{"formula": "BiInF6", "sg": "R-3", "xc": "sX-LDA", "remark": "doubtful: it relaxed to a cell whose proportions differ from the given one's by over 8%", "V/N [Å3/atom]": 18.3}
{"formula": "YRh3Ge2", "sg": "P6/mmm", "xc": "r2SCAN", "Ge quadrupolar coupling magnitude [MHz]": 49.1, "highest ν_NQR(Ge) [MHz]": 8.18}
{"formula": "monoclinic Ga₂Sr₆N", "sg": "P2₁/c, #14", "xc": "r2SCAN", "formation energy per atom [eV/atom]": -0.44}
{"formula": "monoclinic Ti₂CeO₆", "sg": "C2/c, #15", "xc": "r2SCAN with spin–orbit coupling", "undoped electrical conductivity over relaxation time at 900 K [×10¹⁸ per Ω m s]": 0.00041}
{"formula": "O-Al-Hf glass (25 at.% Al and 12.5 at.% Hf, balance O)", "case": "B substituting for Al (BAl)", "xc": "HSE06", "remark": "this method missed its lab check; a learned potential made the glass; only 2 of 6 sites gave a value", "σ[ε_vert(+1→0) − E_VBM] over sites [eV]": 0.32}
{"formula": "monoclinic SbPTe₃", "sg": "C2/m, #12", "xc": "r2SCAN+rVV10", "electronic density of states near the Fermi level (within about 0.2 eV) [states/eV per atom]": 0.060}
{"formula": "2D heterostructure WSeS/MoTeS", "xc": "r2SCAN+rVV10", "binding energy between the layers [meV/Å²]": 17.68, "vertical distance between the layers [Å]": 3.381, "interfacial dipole step ΔV [eV]": -0.051}
{"formula": "R-3m BaGeF6(11-20) on P63/mmc SrCuAs(0001)", "xc": "r2SCAN+rVV10 with HSE06 band edges", "E_v(film) - E_v(substrate) [eV]": -7.80, "E_c(film) - E_c(substrate) [eV]": 0.23}
{"formula": "orthorhombic PtNiZnO₄", "sg": "Imma, #74", "case": "at T = 600 K", "xc": "r2SCAN+U", "cubic anharmonic force as a percentage of the harmonic force at classical thermal displacements": 21, "percent 4-phonon contribution to τ⁻¹ of heat-carrying phonons": 10, "off-diagonal contribution to lattice thermal conductivity in percent": 3}
{"formula": "orthorhombic PtK₂S₂", "sg": "Immm, #71", "case": "(010) biaxial strain, ε = +1%", "xc": "PBEsol", "low-frequency dielectric constant": 9.8}
{"formula": "monoclinic Sc₆As₂P₃Se", "sg": "C2/m, #12", "xc": "r2SCAN", "unscreened Drude plasma frequency ħω_p [eV]": 3.41, "unscreened plasma energy (minimum over polarisation directions) [eV]": 3.31, "lowest plasmon energy [eV]": 17.82, "total solar absorptance of an opaque surface [%]": 61, "fraction of daylight transmitted by a 10-nm-thick film [%]": 35, "width of the hyperbolic region [eV]": 0.00}
{"formula": "ScHf2InN", "sg": "P4/mmm", "xc": "r2SCAN", "per-atom electron population of the occupied In(5p) states": 2.5, "occupied In 5p band centre relative to E_F [eV]": -2.90, "per-atom electron population of the occupied N(2p) states": 4.1, "occupied N 2p band centre relative to E_F [eV]": -5.41}
{"formula": "tetragonal CuAg₂Mo₂", "sg": "I4mm, #107", "case": "uniaxially strained by +2.4% along [001]", "xc": "EAM (force field)", "remark": "doubtful: it relaxed to a cell whose proportions differ from the given one's by over 8%", "min. optical phonon freq. at Γ (imag. as negative) [1/cm]": 67.81}
{"formula": "BaSn(PO4)2", "sg": "C2/m", "xc": "an estimate of Ce³⁺'s light (r2SCAN+U ΔSCF and a learned potential's force constants, scaled to measurement)", "estimated photon energy of 5d → 4f emission from trivalent cerium [eV]": 4.06}
{"formula": "orthorhombic Ca₂SrO₃", "sg": "Immm, #71", "xc": "r2SCAN+D4", "computed lowest direct bandgap [eV]": 3.406}
{"formula": "monoclinic SnAu₂Pd₈", "sg": "C2/m, #12", "xc": "r2SCAN", "ε″ (interband, 3 eV)": 10, "ε″ (interband, 5 eV)": 5.4}
{"formula": "triclinic W₂Ta₄Ti₃", "sg": "P1̄, #2", "xc": "r2SCAN", "mean Bader effective charge Q_B of Ti [e]": 0.96, "mean Bader effective charge Q_B of Ta [e]": -0.07, "mean Bader effective charge Q_B of W [e]": -1.31}
{"formula": "tetragonal NiCo₃", "sg": "I4/mmm, #139", "xc": "LDA", "electronic density of states near the Fermi level (within about 0.2 eV) [states/eV per atom]": 1.114, "spin polarization near the Fermi level [%]": -67.99, "maximum spin magnetic moment on a single atom [μ_B]": 1.608}
{"formula": "monoclinic AlGa₂Sr₂", "sg": "C2/m, #12", "xc": "r2SCAN", "reflectivity (450 nm) [%]": 57, "reflectivity (550 nm) [%]": 54, "reflectivity (633 nm) [%]": 52, "reflectivity (650 nm) [%]": 52}
{"formula": "CaIrO3-type MgSiO₃", "xc": "DD-r2SCANH", "computed E_g [eV]": 9.08, "experiment": "MgSiO3 (enstatite, Pbca): band gap 8.8 eV (300 K, normal-incidence specular reflectance)"}
{"formula": "orthorhombic AgLaSrS₃", "sg": "Pnma, #62", "xc": "r2SCAN+rVV10", "B/G": 1.92, "longitudinal sound velocity [km/s]": 4.26, "transverse speed of sound [km/s]": 2.36, "average elastic wave velocity v_m [km/s]": 2.63, "characteristic Debye temperature Θ [K]": 269, "κ_min [W/(m K)]": 0.59}
{"formula": "Ga2Te3", "sg": "I41md", "case": "+1.5% biaxial strain in the (001) plane", "xc": "rev-vdW-DF2", "V/N [Å3/atom]": 36.6}
{"formula": "triclinic SnHf₁₀O₂₁", "sg": "P1̄, #2", "xc": "r2SCAN", "computed E_g [eV]": 2.72}
{"formula": "rhombohedral WSr₃O₆", "sg": "R3̄, #148", "xc": "r2SCAN", "Fröhlich α (electrons)": 3.49, "electron polaron binding energy [meV]": 253, "average LO phonon energy [meV]": 69}
{"formula": "triclinic C₁₄H₁₃NO₅", "sg": "P1̄, #2", "xc": "r2SCAN+rVV10", "NN H–O separation [Å]": 0.98, "NN C–H separation [Å]": 1.08, "NN O–N separation [Å]": 1.23, "NN C–O separation [Å]": 1.24, "smallest carbon–carbon separation d_min [Å]": 1.34}
{"formula": "tetragonal Rh₄Fe₃", "sg": "I4/mmm, #139", "xc": "r2SCAN", "color coordinate L*": 82, "CIELAB a*": 2, "b* value": 2, "C* (CIELAB color)": 3}
{"formula": "BaNbTeO6", "sg": "P-31c", "xc": "HSE06", "computed E_g [eV]": 0.00}
{"formula": "tetragonal Ru₄La₂Ge₃P", "sg": "P4mm, #99", "xc": "r2SCAN", "electric field gradient (EFG) V_zz at phosphorus nuclei [×10²¹ V/m²]": 3.40, "asymmetry parameter η of the P EFG tensor": 0.00}
{"formula": "Mg5Al", "sg": "P1", "xc": "r2SCAN", "unscreened Drude plasma frequency ħω_p [eV]": 6.95, "unscreened plasma energy (minimum over polarisation directions) [eV]": 6.61, "lowest plasmon energy [eV]": 11.69, "−Re(ε)/Im(ε) at a wavelength of 633 nm": 2.7, "total solar absorptance of an opaque surface [%]": 11, "fraction of daylight transmitted by a 10-nm-thick film [%]": 20}
{"formula": "La5Si3", "sg": "I4/mcm", "xc": "revPBE+D3", "net magnetization [μB per atom]": 0.00}
{"formula": "I41/a CaMoO4(001) on P-3m1 Ge2Sb2Te5(0001)", "xc": "r2SCAN+rVV10", "ideal work of separation [J m⁻²]": 0.282, "shortest interfacial contact distance [Å]": 3.21, "interface dipole barrier [eV]": 0.241}
{"formula": "orthorhombic Al₅GaNi₆", "sg": "Cmmm, #65", "xc": "r2SCAN", "color coordinate L*": 66, "CIELAB a*": 0.00, "b* value": -15, "C* (CIELAB color)": 15}